Calculated properties

| compound | space group | case | theory | result | lab value |
|---|---|---|---|---|---|
| WSSe | R3m, no. 160 | 2D sheet, number of layers: 2 | MACE-MPA-0+D3(BJ) (machine-learned potential) | energy of cleavage 0.54 J/m² | - |
| Li₂PdTe₂ | P3̄m1, no. 164 | - | r²SCAN+rVV10 | volumetric mass density 5.72 g/cm³; formation energy ΔEcp relative to the most competing phases 281 meV/atom; cohesion energy 3.11 eV atom⁻¹ | - |
| BaHg | Pm3̄m, no. 221 | - | r²SCAN+rVV10 | net magnetic moment μ 0.00 μ_B/atom | - |
| lithium tetrathiophosphate | Pna2₁, no. 33 | - | r²SCAN | calculated lowest direct bandgap 3.28 eV | - |
| scheelite lithium yttrium tetrafluoride | - | - | r²SCAN, of the electrons alone | index of refraction (n) 1.498; birefringence 0.030 | refractive index 1.448 (at 1053 nm) |
| LiBaPo₃ | Cmcm, no. 63 | - | r²SCAN+rVV10 | E_f -1.04 eV atom⁻¹ | - |
| trisilver tetroxide | Fm3̄m, no. 225 | - | GGA-PBE | E_f 0.06 eV atom⁻¹ | - |
| indium(II) selenide | R3̄m, no. 166 | - | DD-r²SCANH with spin-orbit coupling | offset of the lowest direct gap above the band gap computed with DD-r²SCANH 0.00 eV | - |